Computed values

molybdenum (Mo) / PET-OMat-S (machine-learned potential) / volume of the conventional unit cell: 31.58 Å³ / number of atoms in the cell: 2
KYGeS4 (P21) / r2SCAN meta-GGA / unit-cell volume: 358.4 Å³ / number of formula units Z: 2
cubic tungsten(IV) oxide (WO$_2$) (#225) / PET-MAD-S 1.6 (machine-learned potential) / unit cell volume (Z = 4): 115.4 Å³ / volume per atom: 9.617 Å³
monoclinic SrLaAsSe (#10) / r2SCAN meta-GGA / cell volume V (Z = 2): 243.7 Å³
monoclinic Ba$_2$Ir$_2$In$_3$Sn (#8) / r2SCAN meta-GGA / conventional cell volume: 423.7 Å³ / number of atoms in the cell: 16 / volume per atom: 26.48 Å³
RhAuSn4 (P4/mmm) / r2SCAN meta-GGA / conventional cell volume: 138.3 Å³ / number of atoms in the cell: 6
tetragonal ordered AlP$_{0.25}$As$_{0.5}$Sb$_{0.25}$ (#82) / HSE06 hybrid DFT / cell volume V: 378.8 Å³ / number of atoms in the cell: 16
monoclinic CsNpI$_4$ (#15) / r2SCAN+U / unit-cell volume: 1277 Å³ / number of formula units Z: 4
orthorhombic Tc$_6$Co$_5$Ga (#51) / r2SCAN meta-GGA / unit cell volume: 302.4 Å³ / number of atoms in the cell: 24
orthorhombic cadmium monoantimonide (CdSb) (#61) / MACE-MPA-0 (machine-learned potential) / unit cell volume (Z = 8): 485.5 Å³ / volume per atom: 30.34 Å³
Ti3GaC (Cmcm) / r2SCAN meta-GGA / cell volume V: 280.9 Å³ / number of atoms in the cell: 20
hR3-calcium disilicide / MACE-MPA-0 (machine-learned potential) / cell volume (hexagonal axes, 9 atoms): 197.9 Å³ / volume per atom: 21.99 Å³
tetragonal TiSn$_2$ (#140) / HSE06 hybrid DFT / cell volume: 269.7 Å³ / number of atoms in the cell: 12
tetragonal B$_4$P$_3$As (#121) / PET-OMat-S (machine-learned potential) / unit cell volume: 196.3 Å³ / number of formula units Z: 2
monoclinic TaNbO$_5$ (#8) / r2SCAN meta-GGA (remark: doubtful: it relaxed to a cell whose proportions differ from the given one's by over 8%) / unit cell volume: 242.4 Å³ / number of atoms in the cell: 14 / volume per atom: 17.31 Å³
orthorhombic Mn$_2$FePd$_6$ (#69) / MACE-MPA-0 (machine-learned potential) (remark: not the ground state) / unit cell volume (36 atoms): 541.7 Å³